crystal	symmetry	functional	result
intermetallic SrPdAuIn₂	P4/nmm	DFT-r2SCAN	field gradient Vzz (Sr) 0.58 ×10²¹ V/m²; field gradient's asymmetry (Sr) 0.00; quadrupole coupling size (Sr) 4.28 MHz; highest NQR line (Sr) 0.714 MHz; field gradient Vzz (Pd) 5.87 ×10²¹ V/m²; field gradient's asymmetry (Pd) 0.00
CrFe2CoP2	Pmc21	DFT-r2SCAN	field gradient Vzz (Cr) -2.26 ×10²¹ V/m²; field gradient's asymmetry (Cr) 0.68; quadrupole coupling size (Cr) 8.18 MHz; highest NQR line (Cr) 4.40 MHz; field gradient Vzz (Co) 2.22 ×10²¹ V/m²; field gradient's asymmetry (Co) 0.79
intermetallic YMg₆Ag₂	P4/mmm	DFT-r2SCAN	field gradient Vzz (Y) 2.85 ×10²¹ V/m²; field gradient's asymmetry (Y) 0.00; field gradient Vzz (Ag) -3.28 ×10²¹ V/m²; field gradient's asymmetry (Ag) 0.00
Sm2MoO6	C2/c	DFT-r2SCAN	field gradient Vzz (Mo) 8.98 ×10²¹ V/m²; field gradient's asymmetry (Mo) 0.97; quadrupole coupling size (Mo) 4.78 MHz; highest NQR line (Mo) 1.27 MHz
BaTlPS₄	P2₁/m	r2SCAN+rVV10	field gradient Vzz (P) 1.34 ×10²¹ V/m²; field gradient's asymmetry (P) 0.65
LaFeRhSi2	I-4m2	DFT-r2SCAN	field gradient Vzz (La) -7.58 ×10²¹ V/m²; field gradient's asymmetry (La) 0.06; quadrupole coupling size (La) 37.7 MHz; highest NQR line (La) 8.08 MHz; field gradient Vzz (Fe) 2.05 ×10²¹ V/m²; field gradient's asymmetry (Fe) 0.45
Fe₂RuGe (iron ruthenium germanide)	Pmmm	DFT-r2SCAN	field gradient Vzz (Ru) -4.89 ×10²¹ V/m²; field gradient's asymmetry (Ru) 0.66; quadrupole coupling size (Ru) 54.4 MHz; highest NQR line (Ru) 15.2 MHz; field gradient Vzz (Ge) -6.88 ×10²¹ V/m²; field gradient's asymmetry (Ge) 0.30
intermetallic La₂MgPd₃Sn₄	P4̄m2	DFT-r2SCAN	field gradient Vzz (La) 6.86 ×10²¹ V/m²; field gradient's asymmetry (La) 0.03; quadrupole coupling size (La) 34.2 MHz; highest NQR line (La) 7.32 MHz; field gradient Vzz (Mg) -0.55 ×10²¹ V/m²; field gradient's asymmetry (Mg) 0.00
Y₂Rh₅AgGe₂ (yttrium rhodium silver germanide)	P4/mbm	DFT-r2SCAN	field gradient Vzz (Y) -4.48 ×10²¹ V/m²; field gradient's asymmetry (Y) 0.41; field gradient Vzz (Ag) 0.37 ×10²¹ V/m²; field gradient's asymmetry (Ag) 0.00; field gradient Vzz (Ge) -3.62 ×10²¹ V/m²; field gradient's asymmetry (Ge) 0.51
intermetallic Sc₃ZrAl₂	P4/mmm	DFT-r2SCAN	field gradient Vzz (Zr) 4.02 ×10²¹ V/m²; field gradient's asymmetry (Zr) 0.00; quadrupole coupling size (Zr) 17.1 MHz; highest NQR line (Zr) 5.13 MHz; field gradient Vzz (Al) -0.71 ×10²¹ V/m²; field gradient's asymmetry (Al) 0.00
Mg3ZnAl3Ge2	P-62m	DFT-r2SCAN	field gradient Vzz (Mg) 0.26 ×10²¹ V/m²; field gradient's asymmetry (Mg) 0.04; quadrupole coupling size (Mg) 1.27 MHz; highest NQR line (Mg) 0.381 MHz; field gradient Vzz (Zn) -1.06 ×10²¹ V/m²; field gradient's asymmetry (Zn) 0.00
intermetallic MgPd₂Ga	Cmcm	DFT-r2SCAN	field gradient Vzz (Mg) -0.21 ×10²¹ V/m²; field gradient's asymmetry (Mg) 1; quadrupole coupling size (Mg) 1.03 MHz; highest NQR line (Mg) 0.273 MHz; field gradient Vzz (Pd) 1.20 ×10²¹ V/m²; field gradient's asymmetry (Pd) 0.39
Rb₃Ca₂PuO₆ (rubidium calcium plutonium oxide)	C2/m	r2SCAN+U	field gradient Vzz (Ca) 3.13 ×10²¹ V/m²; field gradient's asymmetry (Ca) 0.07; quadrupole coupling size (Ca) 3.09 MHz; highest NQR line (Ca) 0.662 MHz
Na₂BaUF₈ (sodium barium uranium fluoride)	P1	r2SCAN+U	field gradient Vzz (Ba) 8.05 ×10²¹ V/m²; field gradient's asymmetry (Ba) 0.41; quadrupole coupling size (Ba) 45.9 MHz; highest NQR line (Ba) 23.6 MHz
NiIrGe2	P21/m	DFT-r2SCAN	field gradient Vzz (Ni) -3.32 ×10²¹ V/m²; field gradient's asymmetry (Ni) 0.41; quadrupole coupling size (Ni) 13.0 MHz; highest NQR line (Ni) 6.69 MHz
ScInSn₂Cl₈ (scandium indium tin chloride)	P1̄	r2SCAN+rVV10	field gradient Vzz (Sc) 2.25 ×10²¹ V/m²; field gradient's asymmetry (Sc) 0.66; quadrupole coupling size (Sc) 12.0 MHz; highest NQR line (Sc) 2.45 MHz; field gradient Vzz (In) -4.52 ×10²¹ V/m²; field gradient's asymmetry (In) 0.21